SnSi3 [P-4m2]
functional: MACE-MPA-0 (machine-learned potential)
unit cell volume (4 atoms): 95.91 Å³

strontium dinitrate (Sr(NO₃)₂) [Pa-3, #205]
functional: r2SCAN
unit cell volume: 468.7 Å³
number of atoms in the cell: 36
volume per atom: 13.02 Å³

sodium titanium disulfide (NaTiS₂) [P-3m1, #164]
functional: PET-OMat-S (machine-learned potential)
unit cell volume (4 atoms): 74.14 Å³

hexagonal lanthanum sesquioxide
functional: LAK
unit cell volume (5 atoms): 84.88 Å³